Simulation summary

I-42d AgAlTe2 (101)/I-42d CdSnAs2 (101) heterojunction, lattice match 2 / r²SCAN+rVV10 with dielectric-dependent hybrid r²SCAN band edges (remark: this method missed its lab check) / valence band offset of AgAlTe2 with respect to CdSnAs2 -0.74 eV / conduction band offset of AgAlTe2 with respect to CdSnAs2 1.36 eV
P-3m1 Mg3Sb2 (10-11)/I-42d CuInSe2 (110) heterojunction / r²SCAN+rVV10 with HSE06 band edges / valence band offset of Mg3Sb2 with respect to CuInSe2 0.697 eV / conduction band offset of Mg3Sb2 with respect to CuInSe2 0.473 eV
P63/mmc BN (0001)/P4/nmm BiOI (001) heterojunction / r²SCAN+rVV10 with HSE06 band edges / valence band offset of BN with respect to BiOI 0.24 eV
Fd-3m ZnGa2O4 (111)/P3121 BaZnO2 (0001) heterojunction / r²SCAN+rVV10 with HSE06 band edges / valence band offset of ZnGa2O4 with respect to BaZnO2 -0.74 eV / conduction band offset of ZnGa2O4 with respect to BaZnO2 -0.30 eV
F-43m GaP (110)/I-4 ZnIn2Se4 (100) heterojunction / r²SCAN+rVV10 with HSE06 band edges / valence band offset of GaP with respect to ZnIn2Se4 0.21 eV / conduction band offset of GaP with respect to ZnIn2Se4 0.61 eV
P-4m2 AlGaAs2 (112) [zincblende (110)]/P63/mmc WS2 (0001) heterojunction / r²SCAN+rVV10 with HSE06 band edges / valence band offset of AlGaAs2 with respect to WS2 0.0272 eV / conduction band offset of AlGaAs2 with respect to WS2 0.273 eV
I-42d SiO2(110) on C2/c Ta2O5(111) / r²SCAN+rVV10 with HSE06 band edges / valence band offset of SiO2 with respect to Ta2O5 -0.97 eV / conduction band offset of SiO2 with respect to Ta2O5 2.17 eV [measured: the interface of SiO2 with Ta2O5: conduction band offset 3.1 eV (in size, film)]
Ibam Ba2ZnAs2 (110)/R-3m NaHF2 (01-12) heterojunction / r²SCAN+rVV10 with HSE06 band edges / valence band offset of Ba2ZnAs2 with respect to NaHF2 7.34 eV / conduction band offset of Ba2ZnAs2 with respect to NaHF2 -0.955 eV
Fm-3m Na2O(110) on I-42d CuGaSe2(110) / r²SCAN+rVV10 with HSE06 band edges / valence band offset of Na2O with respect to CuGaSe2 -2.50 eV / conduction band offset of Na2O with respect to CuGaSe2 -0.272 eV
F-43m BAs (110)/P2/c ScTaO4 (010) heterojunction / r²SCAN+rVV10 with HSE06 band edges / valence band offset of BAs with respect to ScTaO4 4.43 eV / conduction band offset of BAs with respect to ScTaO4 0.391 eV
R-3m Bi2GeTe4 (0001)/P21/c As2S3 (010) heterojunction / r²SCAN+rVV10 with HSE06 band edges / valence band offset of Bi2GeTe4 with respect to As2S3 1.01 eV
P-4m2 Si3Ge(112) [diamond structure (110)] on F-43m CuCl(110) / r²SCAN+rVV10 with HSE06 band edges (remark: this method missed its lab check) / valence band offset of Si3Ge with respect to CuCl 0.82 eV / conduction band offset of Si3Ge with respect to CuCl -0.71 eV
P41212 SiO2(100) on F-43m AlSb(110) / r²SCAN+rVV10 with HSE06 band edges / valence band offset of SiO2 with respect to AlSb -4.01 eV / conduction band offset of SiO2 with respect to AlSb 1.99 eV
I4/mmm Bi2O2Te (103)/P63mc BeO (10-10) heterojunction / r²SCAN+rVV10 with HSE06 band edges / valence band offset of Bi2O2Te with respect to BeO 3.16 eV / conduction band offset of Bi2O2Te with respect to BeO -6.23 eV
R-3m RbDyS2 (10-11)/P42/mnm SnO2 (100) heterojunction / r²SCAN+rVV10 with HSE06 band edges (remark: 4f levels left out) / valence band offset of RbDyS2 with respect to SnO2 2.38 eV / conduction band offset of RbDyS2 with respect to SnO2 2.67 eV
C2/c GdNbO4 (010)/C2/c Nb2O5 (111) heterojunction / r²SCAN+rVV10 with HSE06 band edges (remark: 4f levels left out) / valence band offset of GdNbO4 with respect to Nb2O5 -0.133 eV / conduction band offset of GdNbO4 with respect to Nb2O5 0.947 eV
Fm-3m NaBr (100)/P-3m1 Ge2As2Te5 (0001) heterojunction / r²SCAN+rVV10 with HSE06 band edges / valence band offset of NaBr with respect to Ge2As2Te5 -2.11 eV / conduction band offset of NaBr with respect to Ge2As2Te5 2.77 eV
P-31m BaSb2O6(10-11) on R-3c LaAlO3(11-20) / r²SCAN+rVV10 with HSE06 band edges / valence band offset of BaSb2O6 with respect to LaAlO3 -0.792 eV / conduction band offset of BaSb2O6 with respect to LaAlO3 -1.17 eV
P4bm Ba2TiSi2O8(100) on I41/amd TiO2(112) / r²SCAN+rVV10 with HSE06 band edges / valence band offset of Ba2TiSi2O8 with respect to TiO2 -1.36 eV / conduction band offset of Ba2TiSi2O8 with respect to TiO2 0.910 eV
F-43m ZnTe (110)/Aea2 Si2CN4 (100) heterojunction / r²SCAN+rVV10 with HSE06 band edges / valence band offset of ZnTe with respect to Si2CN4 1.19 eV / conduction band offset of ZnTe with respect to Si2CN4 -2.54 eV
F-43m BeTe (110)/P-4m2 InGaP2 (100) [zincblende (110)] heterojunction, lattice match 2 / r²SCAN+rVV10 with dielectric-dependent hybrid r²SCAN band edges (remark: not checked against measurements) / valence band offset of BeTe with respect to InGaP2 0.01 eV / conduction band offset of BeTe with respect to InGaP2 0.84 eV
P42/mnm GeO2 (100)/Imma MgB7 (011) heterojunction / r²SCAN+rVV10 with HSE06 band edges / valence band offset of GeO2 with respect to MgB7 -3.05 eV / conduction band offset of GeO2 with respect to MgB7 -1.45 eV
P-3m1 CaMg2N2 (0001)/I41/amd YPO4 (100) heterojunction / r²SCAN+rVV10 with HSE06 band edges / valence band offset of CaMg2N2 with respect to YPO4 3.44 eV / conduction band offset of CaMg2N2 with respect to YPO4 -1.13 eV
I4/mmm OsAl2 (001)/I41/amd TbPO4 (110) heterojunction / r²SCAN+rVV10 with HSE06 band edges (remark: 4f levels left out) / valence band offset of OsAl2 with respect to TbPO4 5.39 eV / conduction band offset of OsAl2 with respect to TbPO4 -1.48 eV